DFT results

[DFT (r2SCAN)] tetragonal Ti2W (space group I4/mmm, tetragonal), biaxially strained by +3% in the (001) plane (remark: doubtful): maximum distance from Ti to its first-shell neighbors = 3.320 angstrom